Task: estimate the r²SCAN result for antifluorite Li2Te in Fm-3m (at 300 K).
Answer: phonon frequency below which 50% of the heat is carried 56 1/cm and phonon frequency below which 90% of the heat is carried 89 1/cm

Task: estimate the r²SCAN+U result for MnPdAsO6 in C2/c (T = 600 K).
Answer: phonon frequency below which 50% of the heat is carried 96 1/cm and phonon frequency below which 90% of the heat is carried 227 1/cm

Task: estimate the r²SCAN result for TlIn3S5 in C2/m (T = 300 K).
Answer: phonon frequency below which 50% of the heat is carried 54 1/cm and phonon frequency below which 90% of the heat is carried 193 1/cm

Task: estimate the r²SCAN result for NbS in P-6m2 (at 300 K).
Answer: phonon frequency below which 50% of the heat is carried 108 1/cm and phonon frequency below which 90% of the heat is carried 178 1/cm

Q: What does r²SCAN give for Ca4BiAsO in I4mm (T = 300 K)?
A: The phonon frequency below which 50% of the heat is carried is 44 1/cm and the phonon frequency below which 90% of the heat is carried is 216 1/cm.

Task: estimate the r²SCAN+U result for LaFe2SnO6 in P1 (at 300 K).
Answer: phonon frequency below which 50% of the heat is carried 47 1/cm and phonon frequency below which 90% of the heat is carried 150 1/cm

Task: estimate the r²SCAN result for half-Heusler ZrPtSn (T = 300 K).
Answer: phonon frequency below which 50% of the heat is carried 68 1/cm and phonon frequency below which 90% of the heat is carried 145 1/cm

Q: What does r²SCAN give for CuAl3As2Se2 in P-4m2 (T = 300 K)?
A: The phonon frequency below which 50% of the heat is carried is 46 1/cm and the phonon frequency below which 90% of the heat is carried is 116 1/cm.